Simulation summary

We ran r2SCAN+rVV10 on monoclinic Cu₂Al₂SeS₃ (space group Pm) and found that its cell volume is 151.5 Å³ and its number of atoms in the cell is 8.
When Si2GeO6 (space group C222) is calculated with rigid-ion Morse (force field), the cell volume (18 atoms) is 268.0 Å³.
We ran PBEsol on tetragonal HfMnGa (space group I4mm) and found that its cell volume is 90.28 Å³ and its number of formula units Z is 2.
When triclinic Er₄ReHO₃(C₂O₄)₂(HPO₃)₃·8H₂O (space group P1) is calculated with r2SCAN, the cell volume is 620.4 Å³, the number of atoms in the cell is 60 and the volume per atom is 10.34 Å³.
When tetragonal SnZrGe₂ (space group P4̄m2) is calculated with RPBE, the cell volume (Z = 1) is 125.6 Å³ and the volume per atom is 31.41 Å³.
We ran r2SCAN+SOC on monoclinic CaAuMgZnGa (space group C2) and found that its cell volume is 204.5 Å³ and its number of formula units Z is 2.
When triclinic Bi₄MnFe₃O₁₂ (space group P1) is calculated with HSE06, the cell volume is 271.0 Å³ and the number of formula units Z is 1.
When tetragonal Ba₂ZnGe₂S₇ (space group P4̄2₁m) is calculated with r2SCAN+rVV10, the cell volume is 642.7 Å³ and the number of atoms in the cell is 24.
When orthorhombic ZrTi₅Ga₂O₂ (space group Amm2) is calculated with HSE06, the cell volume is 277.2 Å³ and the number of formula units Z is 2.
We ran r2SCAN on PdSn (space group Pnma) and found that its cell volume is 155.6 Å³ and its number of formula units Z is 4.
When hexagonal LaC₉ (space group P6/mmm) is calculated with r2SCAN, the cell volume (20 atoms) is 231.6 Å³ and the volume per atom is 11.58 Å³.
When Li2Be5P4 (space group P-42m) is calculated with r2SCAN+rVV10, the cell volume is 147.1 Å³, the number of atoms in the cell is 11 and the volume per atom is 13.37 Å³.